1. (110)-oriented Al2IrO6 surface in P4_2/mnm, terminated by O (out of 3 O) over 2 O (out of 3 O) and Al4Ir2O6: r2SCAN surface energy 1.00 J/m²
2. (11-20)-oriented LaAgFe2O6 surface in R32: r2SCAN surface energy 0.92 J/m²
3. BaSr2Sn3O9 in C2, (114) surface: r2SCAN+rVV10 surface energy 1.60 J/m²
4. (10-10)-oriented ErInO3 surface in P6_3cm: r2SCAN surface energy 1.26 J/m²
5. (211)-oriented half-Heusler LiMgSb surface: r2SCAN+rVV10 surface energy 0.81 J/m²
6. (110)-oriented HgCdTa2O7 surface in Imma: r2SCAN surface energy 1.30 J/m²
7. (100)-oriented Y2IrNi surface in P2_1/m, 10.4 Å film: r2SCAN surface energy 1.00 J/m²
8. (101)-oriented Nb4NiP surface in P4/mcc, 3.8 Å film: HISS (remark: doubtful: it includes the strain energy of another functional's geometry) surface energy 2.33 J/m²
9. FePd4 in I4/m, (310) surface: r2SCAN surface energy 1.72 J/m²
10. (110)-oriented CaLaNiCu surface in Amm2, 7.1 Å film: PBEsol surface energy 0.88 J/m²
11. (011)-oriented Ba3RhO5 surface in Immm: r2SCAN surface energy 0.70 J/m²
12. Mg5Te4S in I-4m2, (118) surface: r2SCAN+rVV10 surface energy 0.55 J/m²
13. (001)-oriented Sc6TeSe2 surface in P2_1/c: r2SCAN surface energy 0.84 J/m²
14. (2-1-16)-oriented Pt7RhO15Cl surface in R3: r2SCAN surface energy 1.38 J/m²
15. (110)-oriented Dy4NiAl surface in F-43m, no spin: r2SCAN surface energy 1.28 J/m²
16. (001)-oriented NbWGeSi3 surface in P4mm: r2SCAN surface energy 1.87 J/m²
17. (110)-oriented As4S3 surface in Pnma: r2SCAN+rVV10 surface energy 0.17 J/m²
18. (11-26)-oriented Nb15Al3Sn2 surface in R32: r2SCAN surface energy 2.15 J/m²
19. (121)-oriented Pd2AlO6 surface in Pbcn: r2SCAN surface energy 1.46 J/m²
20. (112)-oriented Ta4NiAl surface in P4/mcc, no spin: r2SCAN surface energy 2.71 J/m²
21. Ni2Si in Fm-3m, (111) surface, 15.2 Å film: MACE-MPA-0 (machine-learned potential) surface energy 1.43 J/m²
22. (131)-oriented Ce3GeTe2 surface in C2/m: r2SCAN surface energy 0.56 J/m²
23. (10-11)-oriented Y3Pd2 surface in R-3: r2SCAN+rVV10 surface energy 1.21 J/m²
24. (001)-oriented ordered inverse spinel Mg2TiO4 surface, terminated by a half layer of Mg over O: r2SCAN surface energy 1.26 J/m²